Computed values

With r²SCAN+rVV10, we obtain for the cubic AgBr (100)/orthorhombic BaNb2O6 (001) interface an interfacial work of separation of 0.672 J m⁻², a shortest nearest-neighbor distance across the interface of 2.23 Å and a dipole potential step across the interface of 1.06 eV.
With r²SCAN+rVV10, we obtain for the α-Li3N (10-10)/tetragonal PdSe (100) interface an interfacial work of separation of 1.12 J m⁻², a shortest nearest-neighbor distance across the interface of 2.02 Å and a dipole potential step across the interface of -2.84 eV.
With r²SCAN+rVV10, we obtain for the orthorhombic NbB (010)/triclinic HfZrO4 (001) [baddeleyite (001)] interface (remark: this method failed a lab check: work of separation) an interfacial work of separation of 2.65 J m⁻².
Calculations on the orthorhombic Mo2C (101)/anti-ThCr2Si2-type Gd2BiO2 (101) interface with r²SCAN+rVV10 yield an interfacial work of separation of 2.35 J m⁻², a shortest nearest-neighbor distance across the interface of 2.05 Å and a contact potential across the interface of 1.57 eV.
With r²SCAN+rVV10, we obtain for the Mg (0001)/Mo2C (110) interface an interfacial work of separation of 2.85 J m⁻², an adhesion energy Wad (capped at twice the metal's surface energy) of 1.33 J m⁻², a wetting angle θ of 0 ° and an interfacial separation of 1.70 Å.
With r²SCAN+rVV10, we obtain for the tetragonal Ir3Si (001)/orthorhombic NiGe (001) interface an interfacial work of separation of 3.99 J m⁻², a shortest nearest-neighbor distance across the interface of 2.34 Å and a contact potential across the interface of 0.741 eV.
Calculations on P6/mmm VB2(10-11) on Pnma NiSi(001), fit 2 with r²SCAN+rVV10 yield an interfacial work of separation of 2.93 J m⁻², a shortest nearest-neighbor distance across the interface of 2.00 Å and a contact potential across the interface of 0.0947 eV.
Calculations on the Sc (0001)/LaPO4 (010) interface with r²SCAN+rVV10 (remark: this method failed its lab check) yield an interfacial work of separation of 1.04 J m⁻², an adhesion energy Wad (capped at twice the metal's surface energy) of 1.04 J m⁻² and a wetting angle θ of 108 °.
With r²SCAN+rVV10, we obtain for the chalcopyrite AgAlTe2 (101)/scheelite-type ZrGeO4 (112) interface an interfacial work of separation of 1.02 J m⁻², a shortest nearest-neighbor distance across the interface of 1.75 Å and a dipole potential step across the interface of 0.0637 eV.
Calculations on the zircon-type ZrSiO4 (100)/monoclinic Ag2SiS3 (10-1) interface with r²SCAN+rVV10 yield an interfacial work of separation of 0.369 J m⁻², a shortest nearest-neighbor distance across the interface of 1.72 Å and a dipole potential step across the interface of -0.802 eV.
Calculations on the hexagonal Ti (0001)/monoclinic Lu2SiO5 (11-1) interface, fit 2 with r²SCAN+rVV10 (remark: this method failed a lab check: work of separation) yield an interfacial work of separation of 1.95 J m⁻².
Calculations on the orthorhombic Sr3GeO (100)/half-Heusler NbFeSb (110) interface with r²SCAN+rVV10 yield an interfacial work of separation of 1.43 J m⁻², a shortest nearest-neighbor distance across the interface of 2.34 Å and a dipole potential step across the interface of -2.13 eV.